Computed values

r2SCAN+U run on monoclinic magnesium manganese oxide Mg5MnO6 (C2/m, #12) finished: conventional cell volume (Z = 2) = 230.6 Å³, volume per atom = 9.610 Å³